First-principles data

[PBEsol+DMFT] Ti2Co3Cu (space group No. 166): electronic heat capacity coefficient γ = 42.582 mJ/(mol K²)
[PBEsol+DMFT] FeGe2 (iron digermanide) (space group No. 140), +1.5% [001] uniaxial strain, lateral dimensions fixed: electronic heat capacity coefficient γ = 31.62 mJ/(mol K²)
[PBEsol+DMFT] Ta2ZrVN4 (space group No. 99) (remark: not the ground state): electronic heat capacity coefficient γ = 17.600 mJ/(mol K²)
[PBEsol+DMFT] RuSi (ruthenium monosilicide) (space group No. 166): electronic heat capacity coefficient γ = 0.630 mJ/(mol K²)